DFT results

Ca2PdTiO6 (calcium palladium titanium oxide) [C2/m] by r²SCAN => volume of the unit cell 221.6 Å³, number of atoms in the cell 20
Ta2NbMo3 [R-3m] by HISS => volume of the unit cell (hexagonal axes) 307.6 Å³, number of atoms in the cell 18, volume per atom 17.09 Å³
TiO2-II [Pbcn] by GGA-PBEsol => volume of the unit cell 121.8 Å³, number of formula units Z 4
BiFeO3 (bismuth iron oxide) [R3c] by PET-OMat-S (machine-learned potential) (remark: not the ground state) => volume of the unit cell (hexagonal axes, 30 atoms) 387.9 Å³
NiPd [R-3m] by LDA => volume of the unit cell (hexagonal axes) 74.15 Å³, number of atoms in the cell 6, volume per atom 12.36 Å³
CaPt6B2 (calcium platinum boride) [P6/mmm] by PET-OMat-S (machine-learned potential) => volume of the unit cell 150.3 Å³, number of formula units Z 1
TiZrCaSrO6 [I-4] by rigid-ion Morse (force field) => volume of the unit cell 253.4 Å³, number of formula units Z 2
Rh-Cu-Al compound RhCu4Al5 [P4/m] by LDA => volume of the unit cell (10 atoms) 126.1 Å³
Cu-Bi compound CuBi [Fm-3m] by r²SCAN => volume of the unit cell 173.3 Å³, number of formula units Z 4
LiGaS2 (lithium gallium sulfide) [Amm2] by PET-OMat-S (machine-learned potential) => volume of the unit cell (Z = 8) 656.6 Å³, volume per atom 20.52 Å³
Ba-La-Pt-Zn compound BaLaPt2Zn2 [P-3m1] by r²SCAN => volume of the unit cell (6 atoms) 146.0 Å³
BaPd2Sn2 [P4/nmm] by r²SCAN => volume of the unit cell (Z = 2) 245.0 Å³